| Crystal | Space group | Functional | Magnitude of the valence-band-edge exchange splitting [eV] | Energy separation between the spin-up and spin-down conduction band minima [eV] | VBM quasiparticle weight Z | Quasi-particle pole strength at the conduction band bottom |
|---|---|---|---|---|---|---|
| AlTi2O5 | Cmcm | GW (G₀W₀@HSE06) | 4.19 | 0.28 | 0.67 | 0.69 |